Simulation summary

When C10H6ClNO (P21/c, no. 14) is calculated with r2SCAN+rVV10, the electron effective mass mn* (density of states) is 12 m₀, the conduction band effective density of states Nc at room temperature is 1e+21 per cm³, the splitting between the lowest and second-lowest conduction bands is 0.00 eV, the valence-band hole effective mass is 5.2 m₀, the DOS effective mass m*_DOS (holes) is 11 m₀ and the effective DOS Nv (T = 300 K) is 8.6e+20 per cm³.
We ran r²SCAN on Li2CdNpF8 (I-4) and found that its electron effective mass mn* (density of states) is 34 m₀, its conduction band effective density of states Nc at room temperature is 4.9e+21 per cm³, its splitting between the lowest CB and the next like-spin CB is 0.04 eV, its opposite-spin CB edge relative to the overall CB minimum is 1.01 eV, its DOS effective mass m*_DOS (holes) is 29 m₀ and its effective DOS Nv (T = 300 K) is 4e+21 per cm³.